DFT results

[DFT (r2SCAN)] Ru6Sn5P (space group Immm): unit-cell volume = 382.3 Å³, number of formula units Z = 2
[rev-vdW-DF2] SnO (space group Cmce): unit-cell volume = 287.7 Å³, number of atoms in the cell = 16, volume per atom = 17.98 Å³
[r2SCAN+D3(BJ)-ATM] SrCl2 (space group Pnnm): unit-cell volume = 192.4 Å³, number of formula units Z = 2
[DFT (r2SCAN)] Yb5(PO4)3(OH) (space group P6_3): unit-cell volume (Z = 2) = 537.2 Å³
[DFT (r2SCAN)] LiFe6PtN2 (space group Immm): unit-cell volume (20 atoms) = 222.4 Å³, volume per atom = 11.12 Å³
[DFT-PBE] FeAl2O4 spinel: unit-cell volume (Z = 8) = 553.3 Å³
[DFT-PBEsol] Ti2Ga (space group P6_3/mmc): unit-cell volume = 93.36 Å³, number of atoms in the cell = 6
[DFT (r2SCAN)] Rh3PuO6 (space group Cmmm): unit-cell volume = 236.8 Å³, number of formula units Z = 2
[PBE+D3] NaBiSe2 (space group Fd-3m): unit-cell volume = 1722 Å³, number of formula units Z = 16
[DFT-PBEsol] YTaGe (space group P4/nmm): unit-cell volume = 123.0 Å³, number of atoms in the cell = 6
[DFT-PBEsol] Mo3AlC2 (space group P63/mmc): unit-cell volume (Z = 2) = 146.3 Å³
[SevenNet-l3i5 (machine-learned potential)] LaSiNbO6 (space group P-31c): unit-cell volume (Z = 2) = 232.7 Å³, volume per atom = 12.93 Å³
[DFT (r2SCAN)] Tl2CaO2 (space group P-3m1): unit-cell volume (Z = 1) = 97.85 Å³
[DFT-PBEsol] K2TaNbO6 (space group Fm-3m): unit-cell volume = 507.5 Å³, number of atoms in the cell = 40
[PET-OMAD-S+D3(BJ) (machine-learned potential)] Li2GeTe3 (space group Imm2): unit-cell volume (Z = 2) = 332.9 Å³
[r2SCAN+D3] Cd2SiO4 (space group Fddd): unit-cell volume (56 atoms) = 692.7 Å³
[r2SCAN+rVV10] Mn2F7 (space group P2_1/m): unit-cell volume (Z = 2) = 233.5 Å³, volume per atom = 12.97 Å³
[DFT-PBEsol] Cu3Au-type Pt3Pb: unit-cell volume (Z = 1) = 67.32 Å³
[MACE-MPA-0 (machine-learned potential)] CoCu (space group Pm-3m): unit-cell volume = 23.30 Å³, number of atoms in the cell = 2
[r2SCANh] LiAlS2 (space group I-42d): unit-cell volume = 316.6 Å³, number of atoms in the cell = 16
[r2SCAN+rVV10] Ca3LuSb3 (space group Cc): unit-cell volume = 805.6 Å³, number of formula units Z = 4
[optB86b-vdW] Ca3InGeI5 (space group P3m1): unit-cell volume = 369.7 Å³, number of formula units Z = 1
[HSE12s] LaCu2Zn2B (space group P4/mmm): unit-cell volume (Z = 1) = 97.52 Å³, volume per atom = 16.25 Å³
[DFT (r2SCAN)] ScNb3S6 (space group P6_322): unit-cell volume = 379.0 Å³, number of formula units Z = 2, volume per atom = 18.95 Å³